Computed values

* GaFeCrTi (No. 216): DFT (r2SCAN) effective mass of electrons 1.10 m_0
* Na2HgTe2 (I4/mmm): rMGGAC effective mass of electrons 0.32 m_0
* SnCd4SiO8 (No. 10), pressure: 6 GPa: DFT (PBEsol) effective mass of electrons 0.17 m_0
* ordered Mg0.6Zn0.4Se (No. 12): DFT (PBEsol) effective mass of electrons 0.26 m_0
* CoLi2Fr2O4 (No. 2): r2SCAN+U effective mass of electrons 37.00 m_0
* MnTl3Sb2S6 (No. 2): DFT (r2SCAN) effective mass of electrons 1.20 m_0
* InMnYTe3 (No. 11): r2SCAN+rVV10 effective mass of electrons 1.20 m_0
* PuNiRa2O6 (No. 225): r2SCAN+U effective mass of electrons 11.00 m_0
* In5RbBr6 (No. 12): r2SCAN+rVV10 effective mass of electrons 0.41 m_0
* NiTe6O13 (No. 148): r2SCAN+U effective mass of electrons 5.20 m_0
* Ge3AsP2 (C2/m): r2SCAN+rVV10 effective mass of electrons 0.43 m_0
* Bi2Mg6AsN (No. 225): DFT (r2SCAN) effective mass of electrons 0.06 m_0
* SnBaRb2Se4 (No. 121): r2SCAN+rVV10 effective mass of electrons 0.41 m_0
* Li6SbO5I (No. 216): r2SCAN+D3(BJ)-ATM effective mass of electrons 0.51 m_0
* RbKSe6At2 (R3): DFT (PBEsol) effective mass of electrons 0.51 m_0
* Mg2Se3O8 (No. 15): DFT (r2SCAN) effective mass of electrons 1.40 m_0
* MgBaAsH (No. 156): optB88-vdW (remark: doubtful) effective mass of electrons 0.32 m_0
* Ag4Rb2S3 (No. 12): DFT (r2SCAN) effective mass of electrons 0.33 m_0
* Li3CoMnO6 (C2): r2SCAN+U effective mass of electrons 4.60 m_0
* AlGa4BN6 (No. 156): DFT (PBEsol) effective mass of electrons 0.23 m_0
* Cu3K2Ge5O14 (No. 2): DFT (r2SCAN) effective mass of electrons 9.00 m_0
* HfBaN2 (No. 129): DFT (r2SCAN) effective mass of electrons 0.33 m_0
* Pt2Ru2TiHf3Sb4 (No. 5): DFT (PBEsol) effective mass of electrons 0.57 m_0
* MnZnTe2 (No. 115): r2SCAN+rVV10 effective mass of electrons 0.68 m_0
* Ca3Al2N4 (P212121): DFT (r2SCAN) effective mass of electrons 0.40 m_0
* HgMg6S6Se (No. 160): r2SCAN+rVV10 effective mass of electrons 0.28 m_0
* Ra2CeAmO6 (Fm-3m): DFT (r2SCAN) effective mass of electrons 12.00 m_0
* NpCrCl6 (No. 12): r2SCAN+U+rVV10 effective mass of electrons 0.44 m_0
* IrRbSe2 (No. 166): DFT (r2SCAN) effective mass of electrons 0.32 m_0
* C18H4I4N4S4 (No. 2), pressure: 4 GPa: MS1 (remark: doubtful) effective mass of electrons 0.91 m_0
* ordered CaSe0.75S0.25 (No. 123): r2SCAN+rVV10 effective mass of electrons 0.41 m_0
* MoVCrO7 (No. 2): r2SCAN+U effective mass of electrons 7.50 m_0